Simulation summary

- LiVP2O7 (space group P2_1, monoclinic): r2SCAN+U and HSE06 (remark: signs depend on the cell's orientation) piezoelectric strain coefficient (d34) 3.5 pC/N, piezoelectric strain coefficient (d36) 0.1 pC/N
- Ag2SiTe3 (space group Cmc2_1, orthorhombic): r2SCAN+rVV10 and r2SCAN (remark: signs depend on the cell's orientation) piezoelectric strain coefficient (d15) -4.4 pC/N, piezoelectric strain coefficient (d24) -4.4 pC/N, piezoelectric strain coefficient (d31) 2.5 pC/N, piezoelectric strain coefficient (d32) -2.9 pC/N, piezoelectric strain coefficient (d33) -1.3 pC/N
- Al11O15N (space group P1, triclinic): r²SCAN (remark: signs depend on the cell's orientation) piezoelectric strain coefficient (d31) -0.4 pC/N, piezoelectric strain coefficient (d32) -0.4 pC/N, piezoelectric strain coefficient (d33) 0.9 pC/N, piezoelectric strain coefficient (d34) -0.1 pC/N, piezoelectric strain coefficient (d35) 0.2 pC/N, piezoelectric strain coefficient (d36) -0.1 pC/N
- ZnGaAlTeSe3 (space group P1, triclinic): r2SCAN+rVV10 and r2SCAN (remark: signs depend on the cell's orientation) piezoelectric strain coefficient (d31) 0.1 pC/N, piezoelectric strain coefficient (d32) -0.3 pC/N, piezoelectric strain coefficient (d33) 0.0 pC/N, piezoelectric strain coefficient (d34) -0.4 pC/N, piezoelectric strain coefficient (d35) -0.6 pC/N, piezoelectric strain coefficient (d36) 2.6 pC/N
- Ag2CdGeTe2Se2 (space group C2, monoclinic): r2SCAN+rVV10 and r2SCAN (remark: signs depend on the cell's orientation) piezoelectric strain coefficient (d34) -1.5 pC/N, piezoelectric strain coefficient (d36) -4.1 pC/N
- Al10Si2O19 (space group Pm): r²SCAN (remark: signs depend on the cell's orientation) piezoelectric strain coefficient (d31) 0.9 pC/N, piezoelectric strain coefficient (d32) 1.0 pC/N, piezoelectric strain coefficient (d33) -4.0 pC/N, piezoelectric strain coefficient (d35) 1.4 pC/N
- Mg3ZnO4 (space group Cm, monoclinic): r²SCAN (remark: signs depend on the cell's orientation) piezoelectric strain coefficient (d11) -12.1 pC/N, piezoelectric strain coefficient (d12) 8.2 pC/N, piezoelectric strain coefficient (d13) 0.2 pC/N, piezoelectric strain coefficient (d15) -26.1 pC/N, piezoelectric strain coefficient (d24) 3.7 pC/N, piezoelectric strain coefficient (d26) 6.6 pC/N
- AgInAl4Te8 (space group C2, monoclinic): r2SCAN+rVV10 and r2SCAN (remark: signs depend on the cell's orientation) piezoelectric strain coefficient (d34) -3.4 pC/N, piezoelectric strain coefficient (d36) -0.8 pC/N
- TiTa(PO4)3 (space group R3c, rhombohedral): r²SCAN (remark: signs depend on the cell's orientation) piezoelectric strain coefficient (d15) 0.2 pC/N, piezoelectric strain coefficient (d22) 0.2 pC/N, piezoelectric strain coefficient (d31) 0.2 pC/N, piezoelectric strain coefficient (d33) -1.4 pC/N
- Li3TaO4 (space group Pmn2_1, orthorhombic): r²SCAN (remark: signs depend on the cell's orientation) piezoelectric strain coefficient (d15) -3.2 pC/N, piezoelectric strain coefficient (d24) -4.1 pC/N, piezoelectric strain coefficient (d31) -15.0 pC/N, piezoelectric strain coefficient (d32) -14.7 pC/N, piezoelectric strain coefficient (d33) 43.9 pC/N
- V2MoSiO6 (space group P1, triclinic): r2SCAN+U and HSE06 (remark: signs depend on the cell's orientation) piezoelectric strain coefficient (d11) -2.1 pC/N, piezoelectric strain coefficient (d12) 2.2 pC/N, piezoelectric strain coefficient (d13) 0.2 pC/N, piezoelectric strain coefficient (d14) -1.9 pC/N, piezoelectric strain coefficient (d15) 6.4 pC/N, piezoelectric strain coefficient (d16) -6.1 pC/N
- LaCuFeO4(O2) (space group P1, triclinic): r2SCAN+U and HSE06 (remark: signs depend on the cell's orientation) piezoelectric strain coefficient (d21) -3.2 pC/N, piezoelectric strain coefficient (d22) -2.9 pC/N, piezoelectric strain coefficient (d23) 1.5 pC/N, piezoelectric strain coefficient (d24) -14.5 pC/N, piezoelectric strain coefficient (d25) 9.7 pC/N, piezoelectric strain coefficient (d26) 2.6 pC/N
- In3AlSb4 (space group P-43m, cubic): r2SCAN+rVV10 and r2SCAN (remark: signs depend on the cell's orientation) piezoelectric strain coefficient (d14) -3.2 pC/N
- CdBeSe2 (space group Cm, monoclinic): r²SCAN (remark: signs depend on the cell's orientation) piezoelectric strain coefficient (d31) -0.2 pC/N, piezoelectric strain coefficient (d32) -0.1 pC/N, piezoelectric strain coefficient (d33) 0.0 pC/N, piezoelectric strain coefficient (d35) -2.3 pC/N
- Ta3SBr7 (space group Cm, monoclinic): r2SCAN+rVV10 and r2SCAN (remark: signs depend on the cell's orientation) piezoelectric strain coefficient (d31) 0.8 pC/N, piezoelectric strain coefficient (d32) 0.7 pC/N, piezoelectric strain coefficient (d33) -6.1 pC/N, piezoelectric strain coefficient (d35) -0.8 pC/N
- SrAsO3 (space group P1, triclinic): r²SCAN (remark: signs depend on the cell's orientation) piezoelectric strain coefficient (d31) 4.4 pC/N, piezoelectric strain coefficient (d32) 1.1 pC/N, piezoelectric strain coefficient (d33) -4.6 pC/N, piezoelectric strain coefficient (d34) -14.7 pC/N, piezoelectric strain coefficient (d35) -6.6 pC/N, piezoelectric strain coefficient (d36) 7.1 pC/N